{"formula": "ReMn2B", "sg": "Cmcm, #63", "xc": "r2SCAN+DMFT at 600 K with a fixed double counting, paramagnetic", "PM-state E_gap (DMFT) [eV]": 0.0}
{"formula": "La12Co5In", "sg": "Immm, #71", "xc": "PBEsol+DMFT at 600 K with a fixed double counting, paramagnetic", "PM-state E_gap (DMFT) [eV]": 0.0, "mass enhancement m*/m from DFT+DMFT": 1.25, "Sommerfeld coefficient γ per formula unit from DMFT [mJ/(mol K²)]": 45.7, "equal-time local moment from DMFT [μB]": 1.551, "DMFT local moment m_loc on long timescales [μB]": 0.49}
{"formula": "Fe6SiB", "sg": "P21/m, #11", "case": "double counting: fixed, bands: r2scan, kelvin: 600", "xc": "r2SCAN+DMFT at 600 K with a fixed double counting, paramagnetic", "PM-state E_gap (DMFT) [eV]": 0.0, "largest screened local moment along one axis from paramagnetic DMFT [μB]": 1.60, "maximum instantaneous local moment along a single axis (DMFT) [μB]": 2.25}
{"formula": "MnAlGe2", "sg": "Cmcm, #63", "case": "double counting: fixed, bands: pbesol, kelvin: 600", "xc": "PBEsol+DMFT at 600 K with a fixed double counting, paramagnetic", "PM-state E_gap (DMFT) [eV]": 0.0, "mass enhancement m*/m from DFT+DMFT": 2.24, "Sommerfeld coefficient γ per formula unit from DMFT [mJ/(mol K²)]": 8.6, "largest screened local moment along one axis from paramagnetic DMFT [μB]": 0.76, "maximum instantaneous local moment along a single axis (DMFT) [μB]": 2.06}
{"formula": "TiFeCoGe", "sg": "F-43m, #216", "case": "double counting: fixed, bands: pbesol, kelvin: 600", "xc": "PBEsol+DMFT at 600 K with a fixed double counting, paramagnetic", "PM-state E_gap (DMFT) [eV]": 0.0, "mass enhancement m*/m from DFT+DMFT": 2.00, "Sommerfeld coefficient γ per formula unit from DMFT [mJ/(mol K²)]": 29.0, "largest screened local moment along one axis from paramagnetic DMFT [μB]": 0.65, "maximum instantaneous local moment along a single axis (DMFT) [μB]": 1.76}
{"formula": "NbMn2GaC2", "sg": "P63/mmc, #194", "case": "j: 0.0, double counting: fixed, bands: r2scan, kelvin: 600", "xc": "r2SCAN+DMFT at 600 K with J = 0 eV and a fixed double counting, paramagnetic", "PM-state E_gap (DMFT) [eV]": 0.0, "mass enhancement m*/m from DFT+DMFT": 1.34, "Sommerfeld coefficient γ per formula unit from DMFT [mJ/(mol K²)]": 20.4, "largest screened local moment along one axis from paramagnetic DMFT [μB]": 0.24, "maximum instantaneous local moment along a single axis (DMFT) [μB]": 1.61}
{"formula": "Cr2GaN MAX phase", "case": "double counting: following, bands: pbesol, kelvin: 600", "xc": "PBEsol+DMFT at 600 K, paramagnetic", "PM-state E_gap (DMFT) [eV]": 0.0, "DMFT local moment m_loc on long timescales [μB]": 2.10, "equal-time local moment from DMFT [μB]": 2.76}
{"formula": "Sc4ZrV2Fe8", "sg": "I41/a, #88", "case": "double counting: fixed, bands: pbesol, kelvin: 600", "xc": "PBEsol+DMFT at 600 K with a fixed double counting, paramagnetic", "PM-state E_gap (DMFT) [eV]": 0.0, "mass enhancement m*/m from DFT+DMFT": 1.92, "Sommerfeld coefficient γ per formula unit from DMFT [mJ/(mol K²)]": 112.8, "largest screened local moment along one axis from paramagnetic DMFT [μB]": 0.89, "maximum instantaneous local moment along a single axis (DMFT) [μB]": 2.03}
{"formula": "Ti3ON3", "sg": "Cmcm, #63", "case": "double counting: following, bands: pbesol, kelvin: 600", "xc": "PBEsol+DMFT at 600 K, paramagnetic", "PM-state E_gap (DMFT) [eV]": 0.0, "mass enhancement m*/m from DFT+DMFT": 1.16, "Sommerfeld coefficient γ per formula unit from DMFT [mJ/(mol K²)]": 4.5, "DMFT local moment m_loc on long timescales [μB]": 0.08, "equal-time local moment from DMFT [μB]": 1.318}